Calculated properties

Q: What does PBEsol give for MgScAuPt (space group P4mm)?
A: The resistivity times mean free path, ρλ (mean over directions) is 9.608 10⁻¹⁶ Ω m², the resistivity times mean free path, ρλ (in the basal plane) is 10.45 10⁻¹⁶ Ω m², the resistivity times mean free path, ρλ (along c) is 8.282 10⁻¹⁶ Ω m², the Poisson's ratio (Hill average) is 0.345, the longitudinal speed of sound in a polycrystal is 3.865 km/s and the transverse speed of sound in a polycrystal is 1.881 km/s.

Task: estimate the PBEsol result for BaRh2Sb (space group R-3m).
Answer: resistivity times mean free path, ρλ (mean over directions) 21.25 10⁻¹⁶ Ω m², resistivity times mean free path, ρλ (in the basal plane) 16.09 10⁻¹⁶ Ω m², Poisson's ratio (Hill average) 0.332, longitudinal speed of sound in a polycrystal 3.598 km/s, transverse speed of sound in a polycrystal 1.804 km/s and elastic Debye temperature 209.0 K